Calculated properties

| Crystal | Symmetry | Functional | Crystal density [g/cc] | Energy above the convex hull of competing phases [meV per atom] | Atomisation energy per atom [eV/atom] | DOS at the Fermi level [per eV per atom] |
|---|---|---|---|---|---|---|
| NbNiB (niobium nickel boride) | #63 | DFT (PBE) | 7.98 | -3 | 6.59 | 0.46 |